First-principles data

PBEsol predicts that BaAuSn3 in I4mm has a N(E) within ~0.4 eV of E_F of 0.295 states/eV per atom. HSE06 predicts that Ga substituting for B (10-fold site) in Mo5B3 in Fmmm (1 in 12) has a N(E) within ~0.4 eV of E_F of 0.420 states/eV per atom. HSE06 predicts that MoSe3 in Cmcm has a N(E) within ~0.4 eV of E_F of 0.385 states/eV per atom. HSE06 predicts that FePd2Al3 in P-3m1 (remark: not the ground state) has a N(E) within ~0.4 eV of E_F of 0.242 states/eV per atom, a spin polarization ratio near the Fermi energy of -14.29 % and a highest spin moment of any atom of 2.758 μB. PBEsol predicts that triclinic CuWO4 in P-1 (under uniaxial strain of +1% in the [001] direction) has a N(E) within ~0.4 eV of E_F of 0.373 states/eV per atom, a strain energy E_s of 0.142 meV/atom and a stress along the uniaxial loading direction (positive for tension) of 0.755 GPa. HSE06 gives neutral Ta_Rh in TaV5Rh2 in P-4m2 (cell size N_atoms = 32) a N(E) within ~0.4 eV of E_F of 0.562 states/eV per atom. PBEsol predicts that Na_Sr in SrCa2ZnN in Pmmm (1/6 substitution) has a N(E) within ~0.4 eV of E_F of 0.682 states/eV per atom. HSE06 predicts that MgRhCu2 in P4/mmm has a N(E) within ~0.4 eV of E_F of 0.326 states/eV per atom. HSE06 gives neutral V_Ba in Ba2Ir3O8 in C2/m (cell size N_atoms = 26) (remark: doubtful: the average over energy may be far from the value at the Fermi level itself, and can even change the other way) a N(E) within ~0.4 eV of E_F of 0.230 states/eV per atom. BEEF-vdW predicts that Hf2Zr2MnFe3 in P4mm (superlattice with a 2 + 2 repeat) (remark: doubtful: the average over energy may be far from the value at the Fermi level itself, and can even change the other way) has a N(E) within ~0.4 eV of E_F of 0.685 states/eV per atom. optPBE-vdW gives Ga_In in CuInSn in F-43m (dopant: Ga, 12.5%) (remark: doubtful) a N(E) within ~0.4 eV of E_F of 0.344 states/eV per atom. r2SCAN+SOC gives Au_Pt (site 2 of 3) in TaRh6Pt5 in Cmmm (1/15 substitution) a N(E) within ~0.4 eV of E_F of 1.066 states/eV per atom. HSE06 predicts that Ag substituting for Pd (next to 8 Pd and 4 Ta) in TaPd7 in C2/m (1 in 28) has a N(E) within ~0.4 eV of E_F of 0.308 states/eV per atom. PBEsol gives neutral V_Ir (site 2 of 3) in La2TiIr4Ge3 in P-4m2 (cell size N_atoms = 30) a N(E) within ~0.4 eV of E_F of 0.705 states/eV per atom. AM05 predicts that HfZrCr4 in F-43m has a N(E) within ~0.4 eV of E_F of 0.799 states/eV per atom. r2SCAN predicts that neutral V_La (17-fold site) in Mg4La2RhAg in Amm2 (cell size N_atoms = 32) has a N(E) within ~0.4 eV of E_F of 0.607 states/eV per atom. PBEsol gives rock salt InSe a N(E) within ~0.4 eV of E_F of 0.450 states/eV per atom. r2SCAN+rVV10 predicts that Sn2Te2Se in C2/m has a N(E) within ~0.4 eV of E_F of 0.431 states/eV per atom. BLYP gives Si_Ga in Pt2AgGa in P4/mmm (1/8 substitution) a N(E) within ~0.4 eV of E_F of 0.257 states/eV per atom. PBEsol predicts that In2Al2P3Sb in R3m has a N(E) within ~0.4 eV of E_F of 0.106 states/eV per atom. r2SCAN+rVV10+SOC predicts that neutral Mo_Nb in NbMo5PtAg in Pmm2 (cell size N_atoms = 32) has a N(E) within ~0.4 eV of E_F of 0.930 states/eV per atom. r2SCAN+rVV10 predicts that neutral V_Ti (10-fold site) in Ti3Te2 in I4/mmm (cell size N_atoms = 45) has a N(E) within ~0.4 eV of E_F of 0.741 states/eV per atom. r2SCAN gives neutral Ca_Al in CaCuZnAl in R3m (cell size N_atoms = 32) a N(E) within ~0.4 eV of E_F of 0.404 states/eV per atom. HSE06 gives InSb2AlP3As in Amm2 a N(E) within ~0.4 eV of E_F of 0.353 states/eV per atom.